{"compound": "O8P2SrZr", "space_group": "C2/m, monoclinic", "method": "HSE06+BSE", "lowest direct exciton binding energy [eV]": 1.187, "lowest dipole-allowed exciton energy [eV]": 4.895, "refractive index at λ = 589 nm from the Bethe–Salpeter equation": 1.793}
{"compound": "AuBaScSe3", "space_group": "P2_1/m, monoclinic", "system": "(010) slab, 10.2 Å film", "method": "HSE", "calculated band gap Eg [eV]": 1.8}
{"compound": "Ba2S3Sr", "space_group": "P-3m1, trigonal", "method": "r2SCAN+rVV10 and r2SCAN", "electron Fröhlich coupling constant": 2.00, "electron polaron binding energy [meV]": 68, "electron polaron effective mass [m_e]": 0.67, "hole Fröhlich parameter αh": 2.78, "hole polaron stabilization energy [meV]": 96, "polaron effective mass mp* (holes) [m_e]": 1.5}
{"compound": "Na3GeO3(NH2)", "space_group": "P-1", "method": "r²SCAN", "formation enthalpy [eV atom⁻¹]": -1.4}